When Hf2NiRh [P4/mmm] is calculated with LDA, the unit-cell volume (Z = 1) is 62.98 Å³.
When Mn5Ge [Cmmm] is calculated with MACE-MPA-0 (machine-learned potential) (remark: doubtful: it relaxed to a cell whose proportions differ from the given one's by over 8%), the unit cell volume (12 atoms) is 137.7 Å³ and the volume per atom is 11.47 Å³.
We ran r2SCAN on Sc2GeTe [R3m] and found that its cell volume V (hexagonal axes, 12 atoms) is 283.6 Å³.
When ordered Cd0.875Zn0.125S0.75Se0.25 [P3m1, No. 156] is calculated with SevenNet-0 (machine-learned potential), the volume of the unit cell (16 atoms) is 421.9 Å³.
We ran PBEsol on potassium tetrabromopalladate(II) [I4/mmm, No. 139] and found that its unit cell volume (14 atoms) is 461.9 Å³.
We ran PBEsol on hexagonal tantalum diboride and found that its cell volume V (3 atoms) is 27.08 Å³.
We ran SOGGA on LuAgO [P4/nmm] and found that its cell volume V is 100.9 Å³ and its number of formula units Z is 2.
When F6LaNaSr [P3, No. 143] is calculated with r2SCAN, the conventional cell volume (Z = 1) is 127.1 Å³.
When AlRu2Ta [P4/mmm, No. 123] is calculated with r2SCAN, the volume of the unit cell is 58.04 Å³ and the number of formula units Z is 1.
When Ca2O6ScTa [P4/mmm, No. 123] is calculated with r2SCAN+D3(BJ), the unit cell volume (Z = 1) is 127.4 Å³.
We ran PET-OMAD-S (machine-learned potential) on W3MoO12 [R-3] and found that its volume of the conventional unit cell (hexagonal axes) is 659.6 Å³, its number of atoms in the cell is 48 and its volume per atom is 13.74 Å³.
We ran r2SCAN on CaMgO6Pu [P-31c, No. 163] and found that its unit cell volume (Z = 2) is 242.5 Å³.
We ran r2SCAN on GdIn2O4 [P21/m, No. 11] and found that its unit cell volume (Z = 10) is 1046 Å³.
When Ag2NbO3 [P31m, No. 157] is calculated with r2SCAN, the unit cell volume is 180.0 Å³ and the number of atoms in the cell is 12.
We ran r2SCAN on Ca4Al6O12Se [I-43m] and found that its unit-cell volume is 746.6 Å³ and its number of formula units Z is 2.
When TiNb3Co8 [P-4m2] is calculated with MACE-MPA-0 (machine-learned potential), the conventional cell volume (12 atoms) is 152.5 Å³.
We ran PBE on HfSi2V [Pmmm, No. 47] and found that its volume of the unit cell (4 atoms) is 61.16 Å³ and its volume per atom is 15.29 Å³.
When Ba2S7Si2Zn [C2/c, No. 15] is calculated with r2SCAN+rVV10, the unit cell volume (48 atoms) is 1203 Å³ and the volume per atom is 25.07 Å³.
We ran HSE06 on O6Pb2SbY [Fm-3m, No. 225] and found that its conventional cell volume (40 atoms) is 576.0 Å³.
When Al2HfPd3 [P-3m1, No. 164] is calculated with r2SCAN, the cell volume V (Z = 2) is 187.6 Å³.
When CrS [P63/mmc] is calculated with r2SCAN (remark: not the ground state), the unit cell volume is 66.66 Å³ and the number of formula units Z is 2.
We ran PW91 on Nb2O5 [I4/mmm] and found that its volume of the unit cell is 269.8 Å³ and its number of formula units Z is 2.
When Cl2F4K2W [P4/mmm, No. 123] is calculated with LDA, the cell volume V is 165.7 Å³ and the number of formula units Z is 1.
When HfNa3O5Tb [C2/m, No. 12] is calculated with r2SCAN, the cell volume (Z = 4) is 518.8 Å³.